triclinic C$_{16}$H$_{18}$S$_2$ (P$\bar{1}$, no. 2)
functional: r2SCAN+rVV10
bulk modulus: 12 GPa